Simulation summary

compound, symmetry, case, theory, remark, result
ScTaRu2, Fm-3m, -, DFT-r2SCAN, -, net magnetic moment μ 0.0 Bohr magnetons per atom
SnZnLa, P63/mmc, -, DFT-r2SCAN, -, ∂P_a/∂T at constant strain at 300 K 2.3 MPa/K; thermal pressure coefficient along the b axis at 300 K 2.3 MPa/K; temperature derivative of thermal pressure in the c direction at 300 K 2.2 MPa/K
Ru2La5, C2/c, -, DFT-r2SCAN, -, room-temperature resistivity 280 μΩ·cm
C13H14BrNO, P-1, -, r2SCAN+rVV10 shifted to the HSE06 gap, -, RI (long-wavelength limit) 1.80; high-frequency dielectric constant ε_∞ 3.24; index of refraction at 589 nm 1.87; long-wavelength birefringence 0.450; 589 nm birefringence 0.562; Abbe no. 13
ReUC2, Pnma, -, DFT-r2SCAN, -, μ_0M 0.27 T; Fermi-level spin polarization 70 %
CaAg(010)/cubic TaN(100) interface, -, -, r2SCAN+rVV10, -, work of separation per unit area 1.50 J/m2; shortest distance across the interface 2.38 Å; contact potential difference (CPD) -0.333 eV
ZnLa3O, Imma, "neutral O vacancy (V_{O}), 30-atom cell, from the pure elements", DFT (LDA), doubtful: it includes the strain energy of another functional's geometry, ΔE_f 7.0 eV
Ga4Ru4Y3, I-43m, -, DFT-r2SCAN, -, electronic density of states at the Fermi level N(E_F) 0.68 per eV per atom
P4/nmm LiOH(001) on P4/nmm BiOF(001), -, -, r2SCAN+rVV10 with HSE06 band edges, -, ΔE_v (LiOH relative to BiOF) 0.837 eV; ΔE_c (LiOH relative to BiOF) 2.82 eV
Pd2RhHf, P4/mmm, -, DFT-r2SCAN, -, electric field gradient V_zz at Hf 2.46 ×10²¹ V/m²; EFG asymmetry parameter η at the Hf site 0.00; absolute value of eQV_zz/h at the hafnium nucleus 201 MHz; highest Hf NQR frequency 43.0 MHz; electric field gradient V_zz at Rh -5.38 ×10²¹ V/m²; EFG asymmetry parameter η at the Rh site 0.00
NbTaCAs, P63mc, -, DFT-r2SCAN, "metallic, and in good metals electrons carry most of the heat", B/G 1.66; longitudinal acoustic velocity 6.20 km/s; transverse acoustic velocity 3.59 km/s; mean acoustic wave velocity 3.98 km/s; Debye temperature θ_D 488 K; minimum lattice thermal conductivity 1.3 W/(m·K)
ZrHf2ScAs4, P2/m, -, DFT-r2SCAN, -, CIE L* 66; a* value 0.00; b* -2; C*_ab 2
aluminum niobate (AlNbO4), P2/c, -, TPSS, doubtful, directional harmonic mean hole mass ⟨1/m_h*⟩⁻¹ 2.005 m_0
Ta2GeC, P63/mmc, -, DFT-r2SCAN, -, volume per atom 14 Å3/atom
PtCs4P2S8, P-1, -, r2SCAN+rVV10, -, B/G 1.87; longitudinal acoustic velocity 2.65 km/s; transverse acoustic velocity 1.48 km/s; mean acoustic wave velocity 1.65 km/s; Debye temperature θ_D 158 K; minimum lattice thermal conductivity 0.32 W/(m·K)
Al2MgGeO6, P-3m1, "-2.4% biaxial strain in the (0001) plane, other dimensions held", r2SCAN+D3(BJ), -, E(ε) − E(0) 19.12 meV/atom; avg. in-plane stress (+ = tension) -12.40 GPa
PtCaOF2, Pmm2, -, DFT-r2SCAN, -, ρ_calc 7.16 g/cm^3; energy relative to competing phases 80 meV/atom; E_coh per atom 5.14 eV atom⁻¹; density of states at the Fermi level 0.18 per eV per atom
RhLa3O7, Cmcm, -, DFT-r2SCAN, -, elastic tensor component C11 272 GPa; elastic tensor component C12 108 GPa; elastic tensor component C13 111 GPa; elastic tensor component C22 157 GPa; elastic tensor component C23 40.0 GPa; elastic tensor component C33 223 GPa
(001) beta-lead dioxide surface, -, 8.5 Å film, DFT-r2SCAN, -, average nearest-neighbor distance 2.102 Å; slab thickness d between the centres of the outermost atoms 7.078 Å; shortest interatomic contact 2.043 Å
SnCuNd3S7, P63, -, DFT-r2SCAN, -, Froehlich coupling parameter of the electron polaron 1.72; E_b (electron polaron) 56 meV; polaron-renormalized electron effective mass 1.5 m_0; Fröhlich polaron coupling constant for holes 1.72; polaron binding energy for holes 55 meV; polaron effective mass m_p* (holes) 1.5 m_0
Ag2Mg2SrBa, Cmcm, -, PET-MAD-S 1.6 (machine-learned potential), -, polycrystalline shear modulus in the Voigt-Reuss-Hill approximation 14.84 GPa; isotropic Young's modulus in the Voigt–Reuss–Hill (VRH) scheme 38.26 GPa; maximum phonon frequency at Γ (simulation cell) 232.6 cm-1; E − E(Fmm2 ordering) -0.789 meV/atom; VRH Poisson's ratio 0.289; v_L (polycrystal) 3.313 km/s
ZnCoSc4, F-43m, -, DFT-r2SCAN, -, shear modulus G 27.2 GPa; Young's modulus 72.8 GPa; Poisson's ratio 0.34; ρ_calc 4.34 g/cm^3; bulk modulus 74.7 GPa; universal elastic anisotropy (A_U) 0.08
FeW4Nb5, P4/mmm, -, DFT-r2SCAN, -, formation enthalpy 0.0 eV atom⁻¹
MgAlO5P, P21/c, -, r2SCAN+rVV10, -, volume per atom 12 Å3/atom